Ag2GeMoN4 (I-4), on the lattice of Na2GeMoN4 | DD-r2SCANH | theoretical min. direct gap 2.273 eV
CaLaNi₄In₂ (Pmm2) | DFT-r2SCAN | unscreened free-electron (Drude) plasma energy 3.69 eV | smallest eigenvalue of the unscreened plasma frequency tensor 3.54 eV | lowest plasmon energy ħω_pl 12.02 eV | negative of the ratio of the real to the imaginary part of the permittivity at 633 nm 0.31 | αs (opaque sample) 39 % | visible light transmittance of a 10 nm film 29 %
Cs3SmSb2 (Pccm) | DFT-HSE06 (remark: 4f levels left out) | theoretical bandgap 1.4 eV
HgZn₂Se₃ (331̄) surface (Cc), HgZn₂Se₂-terminated, with Se beneath, from the bulk band edges | DFT-HSE06 | surface electron affinity 4.6 eV
Hf₄Co₃Ir (R3̄m) | DFT-r2SCAN | Hf-5d N(EF) per eV per Hf atom 0.50 | Co-3d N(EF) per eV per Co atom 0.15 | Ir-5d N(EF) per eV per Ir atom 0.099
NbAgZn₂ (P4/mmm) | DFT-r2SCAN | R at λ = 450 nm 46 % | R at λ = 550 nm 48 % | R at λ = 633 nm 52 % | R at λ = 650 nm 53 %
YTiP₂ (R3̄m) | rMS-RPBEl | mean atomic volume 19 Å3/atom
WCu₂Ag (P4/mmm) | DFT-PBEsol | c13 143.0 GPa | c33 225.6 GPa | c44 90.21 GPa | direction-averaged Drude plasma frequency 6.061 eV | basal-plane Drude plasma energy ħω_p 6.803 eV | intraband plasma energy for polarisation parallel to the c axis 4.200 eV